{"compound": "TlRbO2", "space_group": "R-3m", "method": "DFT-r2SCAN", "volume of the unit cell (hexagonal axes, 12 atoms) [Å³]": 202.5, "volume per atom [Å³]": 16.88}
{"compound": "PtPd3Mg4Ca2", "space_group": "Amm2", "method": "PET-OMat-S (machine-learned potential)", "unit cell volume [Å³]": 425.4, "number of formula units Z": 2}
{"compound": "TiWC2", "space_group": "R-3m", "method": "DFT-PBE", "volume of the unit cell (hexagonal axes, 12 atoms) [Å³]": 123.1, "volume per atom [Å³]": 10.26}
{"compound": "AlCaLi3Te2Se2", "space_group": "Pnma", "method": "r2SCAN+rVV10", "cell volume [Å³]": 929.2, "number of formula units Z": 4}
{"compound": "cubic PbCsI3", "method": "SevenNet-0 (machine-learned potential)", "unit cell volume (Z = 1) [Å³]": 261.8}
{"compound": "Pd4AuIn", "space_group": "C2/m", "method": "DFT-PBEsol", "unit cell volume (Z = 2) [Å³]": 187.8}
{"compound": "InAgS2", "space_group": "R-3m", "method": "r2SCANh", "unit-cell volume (hexagonal axes) [Å³]": 239.0, "number of atoms in the cell": 12}
{"compound": "Sn2Mg4SiGeN8", "space_group": "P1", "method": "DFT-PBEsol", "volume of the unit cell [Å³]": 200.5, "number of formula units Z": 1}
{"compound": "AlRuMg", "space_group": "Amm2", "method": "DFT-PBEsol", "conventional cell volume [Å³]": 177.2, "number of formula units Z": 4}
{"compound": "MnCoSn2", "space_group": "Fm-3m", "method": "DFT-PBEsol", "remark": "not the ground state", "cell volume [Å³]": 251.3, "number of atoms in the cell": 16}
{"compound": "CdRuY4", "space_group": "F-43m", "method": "DFT-r2SCAN", "volume of the conventional unit cell (96 atoms) [Å³]": 2527, "volume per atom [Å³]": 26.32}
{"compound": "Bi2In8AsP3", "space_group": "Pm", "method": "r2SCAN+rVV10", "cell volume [Å³]": 346.0, "number of atoms in the cell": 14}
{"compound": "YAl2", "space_group": "Fd-3m", "method": "r2SCAN-L", "volume of the unit cell (Z = 8) [Å³]": 475.7}
{"compound": "GaY2P3", "space_group": "P-6m2", "method": "PET-OMat-S (machine-learned potential)", "volume of the conventional unit cell (6 atoms) [Å³]": 128.5}
{"compound": "rock-salt SnTe", "method": "DFT (LDA)", "unit cell volume [Å³]": 242.2, "number of formula units Z": 4}
{"compound": "delafossite AgScO2", "method": "mBEEF", "volume of the unit cell (hexagonal axes, Z = 3) [Å³]": 169.6, "volume per atom [Å³]": 14.13}
{"compound": "RaSb2O6", "space_group": "P-31m", "method": "PET-MAD-S 1.6+D3(BJ) (machine-learned potential)", "unit cell volume (Z = 1) [Å³]": 146.4, "volume per atom [Å³]": 16.26}
{"compound": "spinel TiGe2N4", "method": "DFT-r2SCAN", "unit cell volume [Å³]": 578.5, "number of formula units Z": 8, "volume per atom [Å³]": 10.33}
{"compound": "Ta2NaN3", "space_group": "P-3m1", "method": "DFT-r2SCAN", "unit-cell volume [Å³]": 68.88, "number of formula units Z": 1}
{"compound": "Zn2CuSr2P3", "space_group": "P63/mmc", "method": "DFT-r2SCAN", "unit-cell volume [Å³]": 328.8, "number of formula units Z": 2}
{"compound": "chalcopyrite GaCuS2", "method": "PET-MAD-S 1.6 (machine-learned potential)", "volume of the conventional unit cell [Å³]": 298.3, "number of atoms in the cell": 16}
{"compound": "Nb5C4S", "space_group": "R3m", "method": "DFT-PBE", "unit cell volume (hexagonal axes, Z = 6) [Å³]": 802.8}
{"compound": "cubic W2HfO8", "method": "r2SCANh", "unit cell volume [Å³]": 766.9, "number of atoms in the cell": 44}
{"compound": "Mg3N2", "space_group": "C2/m", "method": "DFT-r2SCAN", "volume of the conventional unit cell (Z = 4) [Å³]": 247.4}